{"formula": "IrPtNiO6", "sg": "P-31c, no. 163", "case": "193Ir Mössbauer spectrum", "xc": "r²SCAN", "isomer shift against Ir metal (Ir) [mm/s]": 0.44}
{"formula": "In3As2Sb", "sg": "Immm", "case": "+3% biaxial strain in the (001) plane", "xc": "r²SCAN", "longest distance from As to its first shell of neighbours [Å]": 3.020, "strain normal to the (001) plane [%]": -2.773}
{"formula": "ZnAl2GeSb4", "sg": "I-42m", "case": "temperature: 300", "xc": "Boltzmann equation in r²SCAN+rVV10", "mean lattice thermal conductivity in r2SCAN with dispersion forces at 300 K [W/(m K)]": 26.5, "lattice thermal conductivity in its worst direction at 300 K by the Boltzmann equation in r2SCAN [W/(m K)]": 26.10, "ratio of the best direction's lattice thermal conductivity to the worst's at 300 K by the Boltzmann equation in r2SCAN": 1.02, "mean width of the phonons, as a share of their frequency, at 300 K by the Boltzmann equation in r2SCAN [%]": 0.54, "share of the lattice thermal conductivity that is tunnelling between modes at 300 K by the Boltzmann equation in r2SCAN [%]": 0.26}
{"formula": "TlKO2", "sg": "P63/mmc, no. 194", "xc": "PBEsol", "lowest optical phonon at the zone centre (negative if imaginary) [cm⁻¹]": 38.94}
{"formula": "TlSbF6", "sg": "R-3m", "case": "+3% shear strain between [1-100] and [11-20]", "xc": "r²SCAN", "static permittivity": 9.2}
{"formula": "A7 P", "sg": "R-3m", "case": "at 300 K", "xc": "r²SCAN+rVV10", "cubic forces at classical thermal displacements percent of harmonic": 16, "four phonon percent of heat carrying phonons scattering": 7, "tunnelling percent of conductivity": 1}
{"formula": "Fe2RbS3", "sg": "Cmcm, no. 63", "xc": "r²SCAN", "hole mass (along c) [m_e]": 2.9, "hole mass (along a) [m_e]": 15, "hole mass (along b) [m_e]": 16}
{"formula": "TaN", "sg": "P-62m", "case": "at 2 GPa", "xc": "HSE06", "lowest optical phonon at the zone centre (negative if imaginary) [cm⁻¹]": 154.8}